Task: estimate the DFT-r2SCAN result for Mg$_{2}$Ge$_{3}$O$_{8}$ in P6$_{3}$mc, hexagonal.
Answer: magnetic moment 0.00 μB per formula unit

Task: estimate the r2SCAN+U result for K$_{2}$NaNpCl$_{6}$ in P2$_{1}$/c, monoclinic.
Answer: magnetic moment 4.0 μB per formula unit

Q: What does r2SCAN+U give for La$_{2}$Zn$_{2}$O$_{5}$ in Pnma, orthorhombic?
A: The magnetic moment is 0.00 μB per formula unit.

Task: estimate the DFT-r2SCAN result for Cu$_{2}$C in P$\bar{3}$m1, trigonal (remark: the magnetic order is undecided).
Answer: magnetic moment 0.0 μB per formula unit